First-principles data

r2SCAN+U+rVV10 predicts that Bi2MnBr8 [C2/m] has a net moment of 5.00 μB/formula unit.
r2SCAN+rVV10 gives trigonal Ti4GaSe8Cl3 [P3m1, #156] a total spin moment of 0.00 μB per formula unit.
PBE predicts that hexagonal Sn2La [P6/mmm, #191] has a total magnetic moment per formula unit of 0.00 Bohr magnetons.
r²SCAN predicts that V2H [C222] has a total magnetic moment of 0.00 μB/formula unit.
r2SCANh gives GeWO4 [P-421m] a magnetic moment of 0.00 μB per formula unit.
r2SCAN+rVV10 gives tetragonal Ba2Na2OTe2 [I4/mmm, #139] a total spin moment of 0.00 μB/formula unit.
r²SCAN gives PbZnB2O5 [C2] a net magnetisation of 0.00 μB per formula unit.
r²SCAN predicts that cubic Nb4Ta3Hf [Im-3m, #229] has a net magnetisation of 0.00 μB per formula unit.
LDA predicts that cubic SRO [Pm-3m, #221] (remark: doubtful) has a magnetic moment of 1.20 μB per formula unit.
r²SCAN gives tetragonal Mn4Y3LaSi4 [P4mm, #99] a net moment of 0.00 μB/formula unit.
HSE06+D3 predicts that monoclinic arsenic triselenide [P21/c, #14] has a magnetic moment of 0.00 μB/formula unit.
r²SCAN gives Er5Ru19P12 [P-62m] (remark: 4f moments left out) a total magnetic moment per formula unit of 0.00 μB.
r²SCAN predicts that tetragonal Ni9Fe2As [P4/mmm, #123] (remark: another spin order may be lower) has a net magnetisation of 11.71 μB per formula unit.
HSE06 gives orthorhombic strontium hafnate [Pnma, #62] a net magnetic moment of 0.00 μB per formula unit.
r²SCAN gives orthorhombic AlAgTeSe [I212121, #24] a net moment of 0.00 μB/formula unit.
PBEsol predicts that hexagonal CrV3B8 [P6/mmm, #191] (remark: another spin order may be lower) has a net moment of 0.71 μB/formula unit.
r²SCAN gives AuBe5-type Ni5Zr [F-43m, #216] a magnetic moment per formula unit of 1.55 μB.
r²SCAN gives CaNd2Os3Si9 [Cmmm] (remark: 4f moments left out) a total spin moment of 0.00 μB per formula unit.
HSEsol gives triclinic Al8Ga8Ag16TeSe31 [P1, #1] a net moment per formula unit of 0.00 μB.
r2SCAN+rVV10 predicts that Ba2ZnTeO6 [R-3m] has a net magnetic moment of 0.00 μB per formula unit.
r²SCAN predicts that orthorhombic Nb2KSe4 [Pmm2, #25] has a magnetic moment per formula unit of 0.64 μB.
r²SCAN gives La2Te3Cl [P21/c] a total magnetic moment of 0.00 μB/formula unit.
r²SCAN predicts that Ti2TaAlC2 [P63/mmc] has a net magnetic moment of 0.00 μB per formula unit.
PBE predicts that monoclinic NiCo2Fe3 [P2/m, #10] (remark: another spin order may be lower) has a total magnetic moment of 12.59 μB per formula unit.
LDA gives olivine lithium iron phosphate (remark: in its own antiferromagnetic order) a net magnetic moment of 0.00 μB per formula unit.
r²SCAN gives tetragonal Co5CrAs [P4/mmm, #123] a net magnetisation of 0.00 μB per formula unit.
PBEsol gives hexagonal VNb3Se6 [P6322, #182] a magnetic moment of 2.02 μB per formula unit.
r2SCAN+rVV10 gives tetragonal TlLiO2 [I41/amd, #141] a net magnetisation of 0.00 μB per formula unit.
r²SCAN gives monoclinic NiLi2F5 [C2/c, #15] a total spin moment per formula unit of 0.00 μB.
PBEsol predicts that tetragonal Al2Fe5Cr [I4/mmm, #139] has a net moment per formula unit of 4.01 μB.
r²SCAN gives orthorhombic IrRhTe4 [Pmn21, #31] a total magnetic moment per formula unit of 0.00 Bohr magnetons.
r2SCAN+rVV10 gives rhombohedral Cd4HgTe5 [R3m, #160] a magnetic moment of 0.00 μB/formula unit.